Simulation summary

compound & symmetry & functional & unit cell volume [Å³] & number of formula units Z \\
\hline
Pb5Ge11 & P3m1 & PET-OMat-S (machine-learned potential) & 477.6 & 1 \\